| crystal | symmetry | theory | result |
|---|---|---|---|
| monoclinic ZrTeS4 | P2/m | r2SCAN+D3(BJ) | conventional cell volume 142.1 Å³; number of formula units Z 1 |
| FeB | Cmcm | CHGNet 0.3.0 (machine-learned potential) | conventional cell volume (8 atoms) 63.76 Å³; volume per atom 7.970 Å³ |
| β-tungsten | - | mBEEF | conventional cell volume (8 atoms) 125.3 Å³; volume per atom 15.66 Å³ |
| cubic Na6SbAsO8 | P23 | GGA-PBEsol | conventional cell volume (16 atoms) 234.3 Å³ |
| tetragonal RbBeP | P4/nmm | r2SCAN+rVV10 | conventional cell volume 126.3 Å³; number of atoms in the cell 6 |
| CrMo3C2N2 | P-6m2 | revTPSS | conventional cell volume 77.55 Å³; number of atoms in the cell 8 |
| α-quartz SiO2 | P3221 | GGA-PBE | conventional cell volume (9 atoms) 120.4 Å³ |
| orthorhombic Sc3Pt2Al | Immm | r²SCAN | conventional cell volume (12 atoms) 227.0 Å³ |
| trigonal Y10Al3Th4N12 | P-3m1 | r²SCAN | conventional cell volume 967.4 Å³; number of formula units Z 2; volume per atom 16.68 Å³ |
| monoclinic AgNi2AlO6 | C2/m | r²SCAN | conventional cell volume 227.2 Å³; number of atoms in the cell 20; volume per atom 11.36 Å³ |
| orthorhombic CSi2 | Imma | GFN1-xTB (tight binding) | conventional cell volume (Z = 4) 181.5 Å³ |
| wolframite-type nickel molybdate | - | HSE | conventional cell volume (12 atoms) 127.2 Å³ |
| tetragonal CoNiSi4 | P4/mmm | GGA-PBEsol | conventional cell volume 75.84 Å³; number of atoms in the cell 6; volume per atom 12.64 Å³ |
| monoclinic In8SiGe3O4 | C2 | GGA-PBEsol | conventional cell volume 686.3 Å³; number of atoms in the cell 32 |
| monoclinic Ca3Cu3Ga6Sn2Si | C2 | PET-OMAD-S (machine-learned potential) | conventional cell volume 577.2 Å³; number of atoms in the cell 30; volume per atom 19.24 Å³ |
| hexagonal GeTiO4 | P6_3 | SevenNet-0 (machine-learned potential) | conventional cell volume 262.9 Å³; number of formula units Z 2 |
| tetragonal Ag4Zn | I4/m | r²SCAN | conventional cell volume 166.5 Å³; number of formula units Z 2; volume per atom 16.65 Å³ |
| cubic CsK3AuCl3 | Pm-3m | GGA-PBEsol | conventional cell volume (8 atoms) 282.6 Å³ |
| hexagonal Y12Fe5C15 | P-62m | r²SCAN | conventional cell volume 479.0 Å³; number of atoms in the cell 32 |
| tetragonal MnNi2Al | P4/mmm | r²SCAN | conventional cell volume (4 atoms) 48.00 Å³; volume per atom 12.00 Å³ |
| monoclinic Lu4In2C3At6 | C2/m | r2SCAN+D3(BJ) | conventional cell volume (Z = 2) 796.5 Å³ |
| NbMoB | Cmcm | r²SCAN | conventional cell volume 154.3 Å³; number of formula units Z 4 |
| hexagonal Ag3Ni2O6 | P6_3/mcm | r²SCAN | conventional cell volume 255.9 Å³; number of atoms in the cell 22 |
| tetragonal Hf3TiRh2 | P4mm | optB88-vdW | conventional cell volume 107.5 Å³; number of atoms in the cell 6; volume per atom 17.91 Å³ |